First-principles data

formula; space group; system; theory; remark; result
MgFe3(PO4)3; P1; -; r2SCAN+U shifted to the HSE06 gap; -; "n (λ = 589 nm, E at 36° to b) 1.67; principal index of refraction at λ = 589 nm with vibration direction 15° from c 1.70; refractive index n at 14° from [100] (λ = 589 nm) 1.78"
GaSb(110) (F-43m) on a CuI(110) (F-43m) substrate; -; -; r2SCAN+rVV10 with HSE06 band edges; -; "valence-band offset (film minus the substrate) 0.969 eV; conduction-band offset (film minus the substrate) -0.972 eV"
KSc(CO3)2; I-42d; (1 0 0) facet; r2SCAN meta-GGA; perhaps lowered by a distortion; surface energy σ 0.6 J m-2
ZrVAl; P4mm; -; r2SCAN meta-GGA; -; "reflectance (λ = 450 nm) 53 %; reflectance (λ = 550 nm) 53 %; reflectance (λ = 633 nm) 57 %; reflectance (λ = 650 nm) 57 %"